Calculated properties

Q: What does HSE give for a tin substitutional on antimony (SnSb) in SbAsSe3 (space group Pnma)?
A: The (+/−) level relative to the valence band maximum is 0.28 eV and the (+/−) level's depth below the conduction band minimum is 0.65 eV.

Task: estimate the HSE result for N on Te's site in Cu2ZnSiTeS3 (space group Cm).
Answer: acceptor ionization energy (0/−) 0.11 eV and (0/−) level's depth below the conduction band minimum 1.74 eV

Q: What does HSE give for a zirconium substitutional on yttrium (ZrY) in yttrium magnesium indium sulfide YMgInS4 (space group Imma) (remark: further charges may be stable)?
A: The (+/0) level relative to the valence band maximum is 1.70 eV and the donor ionization energy (+/0) is 0.02 eV.

Q: What does HSE give for Mg on Si's site next to Si on N's site in beta-Si3N4 (space group P63/m)?
A: The (3+/+) level relative to the valence band maximum is 1.98 eV, the (3+/+) level's depth below the conduction band minimum is 3.79 eV, the (+/0) level relative to the valence band maximum is 3.03 eV, the donor ionization energy (+/0) is 2.74 eV, the acceptor ionization energy (0/−) is 3.62 eV and the (0/−) level's depth below the conduction band minimum is 2.15 eV.